{"compound": "intermetallic Zr4CoZn3", "space_group": "No. 123", "method": "DFT (r2SCAN)", "plasma frequency ω_p [eV]": 2.03, "RMS Fermi velocity [×10⁵ m/s]": 2.46, "ρ_0 × λ [×10⁻¹⁶ Ω m²]": 32.1, "min. plasma freq. [eV]": 1.19, "maximum plasma energy ħω_p [eV]": 2.34, "ρλ along the most favorable axis [×10⁻¹⁶ Ω m²]": 24.6}
{"compound": "BaCaLa2Ni", "space_group": "P4/mmm", "method": "DFT (r2SCAN)", "DOS at E_F [per eV per atom]": 0.81}
{"compound": "NaAmGeO4", "space_group": "No. 62", "method": "DFT (r2SCAN)", "mean atomic volume [A^3/atom]": 14.7}
{"compound": "Mn2FeTaO6 (manganese iron tantalum oxide)", "space_group": "No. 146", "method": "DFT (r2SCAN)", "B_0 [GPa]": 168}
{"compound": "Ag2ZrSe3 (silver zirconium selenide)", "space_group": "No. 1", "method": "hybrid DFT (HSE06)", "theoretical direct gap E_g^dir [eV]": 1.67, "theoretical band gap including spin-orbit coupling [eV]": 1.41}
{"compound": "intermetallic MgZrCu2", "space_group": "No. 194", "method": "DFT (r2SCAN)", "mean imaginary dielectric constant ε₂ due to interband transitions at wavelengths of 800 to 2500 nm": 30}
{"compound": "Au2SnSb (gold tin antimonide)", "space_group": "No. 47", "method": "DFT (r2SCAN)", "shortest Au–Sb distance [Å]": 2.85, "shortest Au–Sn distance [Å]": 2.85}
{"compound": "NpIr2", "space_group": "Fd-3m", "method": "DFT (r2SCAN)", "real permittivity ε′ at 633 nm": -7.6, "dielectric loss factor ε″ at 633 nm wavelength": 36}
{"compound": "C10H13N2O7Re", "space_group": "No. 2", "method": "r²SCAN+rVV10 shifted to the HSE06 gap", "direct absorption edge (α = 1 μm⁻¹) [eV]": 4.83, "theoretical onset–gap separation (E_onset − E_gap) [eV]": 0.03, "direct absorption edge (α = 10 μm⁻¹) [eV]": 4.90, "α at 589 nm (direct transitions only) [per μm]": 0.00, "ideal solar cell efficiency for a 0.5 μm thick absorber with direct absorption only [%]": 0.0}
{"compound": "diamond (carbon)", "system": "point defect In(C)", "method": "DD-RSH-CAM", "ZPL position for electron capture by a center of charge 0 [eV]": 3.75, "mean phonon energy ħω for electron capture at q = 0 [meV]": 137}
{"compound": "Cd(0001)/Ta-ended tungsten carbide-type TaN(10−12) stack", "method": "r²SCAN+rVV10", "work of interfacial separation per unit area [J m⁻²]": 2.57, "W_adh (upper limit 2 × metal surface energy) [J m⁻²]": 0.92, "equilibrium contact angle [deg]": 0, "interfacial spacing d [Å]": 1.77}
{"compound": "C14H12CdO8S", "space_group": "No. 13", "method": "r²SCAN+rVV10", "valence-band separation E_v1 − E_v2 [eV]": 0.00}
{"compound": "intermetallic Fe3Pd12Al", "space_group": "No. 123", "method": "DFT (r2SCAN)", "electric field gradient V_zz at Al [×10²¹ V/m²]": -0.13, "(V_xx − V_yy)/V_zz at the Al site": 0.00, "magnitude of e²qQ/h at the Al site [MHz]": 0.476, "Al NQR frequency ν_NQR (highest line) [MHz]": 0.143}
{"compound": "Ba3InBi3", "space_group": "P63/m", "method": "r²SCAN+rVV10", "energy above the ground-state hull [meV/atom]": 99, "energy of cohesion [eV atom⁻¹]": 3.32, "ρ [g/cm3]": 5.86, "ΔE_f with SOC [eV atom⁻¹]": -0.903}
{"compound": "BaSrSi (barium strontium silicide)", "space_group": "No. 62", "system": "at 300 kelvin", "method": "DFT (r2SCAN)", "phonon frequency below which 50% of the heat is carried [1/cm]": 33, "phonon frequency below which 90% of the heat is carried [1/cm]": 113}
{"compound": "intermetallic NbPd2Pt4", "space_group": "No. 12", "method": "DFT (r2SCAN)", "ρλ along the worst axis [×10⁻¹⁶ Ω m²]": 17.5}
{"compound": "BiTaO4", "space_group": "Pnna", "system": "electrons", "method": "r²SCAN+SOC", "Seebeck coefficient α for a doping density of 1e+18/cm³ at 900 K [μV/K]": -733, "Seebeck coefficient α for a doping density of 1e+19/cm³ at 900 K [μV/K]": -535, "Seebeck coefficient α for a doping density of 1e+20/cm³ at 900 K [μV/K]": -338, "Seebeck coefficient α for a doping density of 1e+21/cm³ at 900 K [μV/K]": -151}
{"compound": "Cs6H3IBr2", "space_group": "No. 12", "method": "r²SCAN+rVV10", "electric field gradient V_zz at I [×10²¹ V/m²]": 3.57, "(V_xx − V_yy)/V_zz at the I site": 0.37, "magnitude of e²qQ/h at the I site [MHz]": 59.4, "I NQR frequency ν_NQR (highest line) [MHz]": 17.4, "electric field gradient V_zz at Br [×10²¹ V/m²]": 2.18, "(V_xx − V_yy)/V_zz at the Br site": 0.15}
{"compound": "amorphous (SiO2)0.87(ZnO)0.13", "method": "r²SCAN+rVV10", "remark": "a learned potential made the glass", "mass density [g/cm3]": 2.465, "elastic modulus (E) [GPa]": 60.436, "average cation coordination number": 3.918, "bond length (mean) [Å]": 1.654, "energy of formation [eV atom⁻¹]": -2.825}
{"compound": "monteponite (cadmium oxide)", "method": "HSE06+SOC", "electron effective mass m_n* (density of states) [m_e]": 0.17, "effective DOS N_c (T = 300 K) [cm⁻³]": 1.7e+18, "hole mass [m_e]": 0.90, "valence-band density-of-states effective mass [m_e]": 5.6, "effective density of states in the valence band at 300 K [cm⁻³]": 3.3e+20}
{"compound": "YCo2AsN", "space_group": "No. 63", "method": "DFT (r2SCAN)", "C11 [GPa]": 243, "C12 [GPa]": 128, "C13 [GPa]": 109, "C22 [GPa]": 252, "C23 [GPa]": 81.7, "C33 [GPa]": 298}
{"compound": "Ta2PbB2", "space_group": "Pmmn", "method": "DFT (r2SCAN)", "ρ [g/cm3]": 12.65, "energy of cohesion [eV atom⁻¹]": 6.71, "electronic DOS g(E_F) [per eV per atom]": 0.334}
{"compound": "MgAu2Zn5", "space_group": "Immm", "method": "DFT (r2SCAN)", "Au 5d PDOS at E_F (states/eV/Au atom)": 0.047, "Zn 3d PDOS at E_F (states/eV/Zn atom)": 0.005}
{"compound": "intermetallic YNi4Al", "space_group": "No. 65", "method": "DFT (r2SCAN)", "C44 [GPa]": 56.1, "C55 [GPa]": 95.9, "C66 [GPa]": 60.5}